Simulation summary

When a Sb dopant on a S site (Sb(S)) (next to 4 Cd) in Cd3HgS4 [P-4m2] (1 of 16 replaced) is calculated with DFT (r2SCAN) (remark: doubtful), the net spin moment of the cell is 0.333 μB and the largest spin moment on one atom is 0.108 μB.
We ran HLE16 on Fe substituting for Ta in M-YTaO4 [C2/c] (1 in 4) and found that its net spin moment of the cell is 3 μB and its largest spin moment on one atom is 2.737 μB.
We ran AM05 on neutral interstitial Li (Li(i)) in Ba3MnO9Ti2 [P-3m1] (45-atom simulation cell) and found that its net spin moment of the cell is 9.986 μB and its largest spin moment on one atom is 3.451 μB.
We ran DFT (r2SCAN) on a Pb dopant on a Ga site (Pb(Ga)) in β-copper gallium oxide (1 of 8 replaced) and found that its net spin moment of the cell is 1 μB and its largest spin moment on one atom is 0.373 μB.
We ran DFT (r2SCAN) on Y substituting for Ti in tetragonal SrTiO3 [I4/mcm] (1 in 8) (remark: doubtful: the moment doesn't fit the electron count, so bands are partly filled on this k-mesh) and found that its net spin moment of the cell is 0.820 μB and its largest spin moment on one atom is 0.048 μB.
When a Be dopant on a Fe site (Be(Fe)) in ferric oxide [R-3c] (with 25% beryllium) is calculated with hybrid DFT (HSE06), the net spin moment of the cell is 4 μB and the largest spin moment on one atom is 1.388 μB.
When a neutral vacancy on the Se sublattice (V(Se)) (6-fold site) in CaMnSe3Sr [Cmcm] (36-atom simulation cell) is calculated with DFT-PBEsol (remark: not the ground state), the net spin moment of the cell is 30 μB and the largest spin moment on one atom is 4.134 μB.
We ran DFT (r2SCAN) on a neutral vacancy on the Ga sublattice (V(Ga)) in Al2GaInN4 [Amm2] (32-atom simulation cell) and found that its net spin moment of the cell is 3 μB and its largest spin moment on one atom is 0.592 μB.